DFT results

We ran DFT-r2SCAN on Ag2ZrSe3 (space group P1) and found that its elastic constant C45 is 1.8 GPa, its elastic constant C46 is -1.6 GPa and its elastic constant C56 is 1.8 GPa.
When Zr2Rh2Ga3 (space group C2/m) is calculated with DFT-r2SCAN, the reflectivity (450 nm) is 45 %, the reflectivity (550 nm) is 47 %, the reflectivity (633 nm) is 52 % and the reflectivity (650 nm) is 54 %.
We ran rVV10 on S (space group P3_221) (uniaxial strain ∥ [0001]: +1.5%) (remark: doubtful: it relaxed to a cell whose proportions differ from the given one's by over 8%) and found that its softest optical mode frequency at q = 0 (negative if unstable) is 11.41 1/cm.
When HfZrAg (space group P4/mmm) is calculated with DFT-PBEsol, the formation energy per atom is -0.13 eV per atom.
We ran r2SCAN with HSE06 band edges on W_Ga in ZB GaAs and found that its zero-phonon energy for hole capture at a centre of charge 0 is 0.88 eV, its reorganization energy for hole capture by the q = 0 defect is 0.08 eV, its E_em (radiative h⁺ capture, initial charge 0) is 0.79 eV and its emission linewidth at room temperature for hole capture by the 0 charge state is 0.16 eV.
When Mo3Pd (space group Pm-3n) is calculated with DFT-r2SCAN, the G-modulus is 83 GPa and the Young's modulus of elasticity is 226 GPa.
When CuNi2SeS2 (space group Cmc2_1) is calculated with DFT-r2SCAN, the asymptotic Curie temperature is -227 K.
When Li2CoAgH6 (space group P-3m1) is calculated with DFT-HSE06, the calculated E_gap is 2.44 eV.
We ran DFT-r2SCAN on MgCrSn4 (space group I4/mcm) (remark: metallic, and in good metals electrons carry most of the heat) and found that its bulk-to-shear modulus ratio is 1.97, its longitudinal sound velocity is 3.64 km s⁻¹, its sound velocity v_T (shear mode) is 2.00 km s⁻¹, its average sound speed v_avg is 2.23 km s⁻¹, its Debye characteristic temperature is 233 K and its minimum lattice thermal conductivity κ_min is 0.52 W/(m K).
When BaNi3(CO3)4 (space group R32) is calculated with r2SCAN+U, the bulk elastic modulus is 116 GPa.
When Mg3Rh3Ga2 (space group Immm) is calculated with DFT-r2SCAN, the ε_1 at 633 nm is -3.1 and the imaginary dielectric function ε_2(633 nm) is 18.
We ran DFT-r2SCAN on Hf3NbO (space group Pm-3m) (remark: has imaginary modes; without LO-TO splitting) and found that its highest-frequency Γ mode without LO–TO splitting is 476 1/cm.